First-principles data

Q: What does r2SCAN give for Ca5Te3O14 in Cmce?
A: The unit cell volume is 1138 Å³, the number of atoms in the cell is 88 and the volume per atom is 12.93 Å³.

Task: estimate the r2SCAN result for Ca2Au7Zn12 in P-6.
Answer: unit cell volume (Z = 1) 367.3 Å³

Q: What does MACE-MPA-0 (machine-learned potential) give for AlInGa2S4Se2 in P1?
A: The unit cell volume is 251.9 Å³ and the number of formula units Z is 1.

Q: What does MACE-MPA-0 (machine-learned potential) give for La2YAlO6 in Fm-3m?
A: The unit cell volume (Z = 4) is 528.1 Å³.

Q: What does LDA give for cubic BaZrO3 in Pm-3m?
A: The unit cell volume is 71.46 Å³, the number of formula units Z is 1 and the volume per atom is 14.29 Å³.

Q: What does PBEsol give for Cs2O (cesium oxide) in Pnma?
A: The unit cell volume is 358.6 Å³, the number of formula units Z is 4 and the volume per atom is 29.88 Å³.

Task: estimate the LDA result for PbZrTe3 in R3m.
Answer: unit cell volume (hexagonal axes) 456.3 Å³ and number of atoms in the cell 15

Q: What does r2SCAN give for MgCoRuP2 in I-4m2?
A: The unit cell volume is 137.2 Å³ and the number of atoms in the cell is 10.

Q: What does HSE06 give for Ca2MgN6C6O6 in R-3?
A: The unit cell volume (hexagonal axes, 63 atoms) is 640.9 Å³.

Task: estimate the r²SCAN+rVV10 result for Ca2ZnSb2 in Pm.
Answer: unit cell volume 1227 Å³ and number of atoms in the cell 45

Q: What does r²SCAN+U give for Bi2NiO6 in P321?
A: The unit cell volume (27 atoms) is 331.3 Å³.

Q: What does PBEsol give for HfSiO in P4/nmm?
A: The unit cell volume is 76.24 Å³ and the number of formula units Z is 2.

Q: What does r2SCAN give for RaHfS3 in P63/mmc?
A: The unit cell volume (10 atoms) is 263.9 Å³.

Q: What does PBEsol give for Zr2TiPd5 in I4/mmm?
A: The unit cell volume is 526.4 Å³, the number of formula units Z is 4 and the volume per atom is 16.45 Å³.

Q: What does r2SCAN give for ZnTe (zinc telluride)?
A: The unit cell volume is 228.5 Å³ and the number of atoms in the cell is 8.

Task: estimate the rVV10 result for Cu2MoBr6 in R-3.
Answer: unit cell volume (hexagonal axes, Z = 3) 705.2 Å³

Task: estimate the rVV10 result for ZrTa2Si2 in P4/mbm.
Answer: unit cell volume 168.3 Å³ and number of atoms in the cell 10

Task: estimate the SCAN result for CsTaCl6 (cesium hexachlorotantalate) in F-43m.
Answer: unit cell volume (Z = 4) 1066 Å³

Q: What does r2SCAN give for PbFI in P4/nmm (remark: doubtful)?
A: The unit cell volume is 165.3 Å³, the number of formula units Z is 2 and the volume per atom is 27.55 Å³.

Task: estimate the r2SCAN result for BaMgHfSe4 in Pnma.
Answer: unit cell volume 738.6 Å³, number of formula units Z 4 and volume per atom 26.38 Å³

Task: estimate the r2SCAN result for Rb2Cu2SnTe4 in Ibam.
Answer: unit cell volume 1200 Å³, number of formula units Z 4 and volume per atom 33.32 Å³

Q: What does PBEsol give for AuHg3 in Pm-3m?
A: The unit cell volume (Z = 1) is 82.60 Å³.

Task: estimate the rMS-RPBEl result for Al6AsSb5 in Pmm2.
Answer: unit cell volume (12 atoms) 347.8 Å³

Q: What does PET-OMat-S (machine-learned potential) give for Ru2Ni3 in Immm?
A: The unit cell volume is 120.1 Å³ and the number of formula units Z is 2.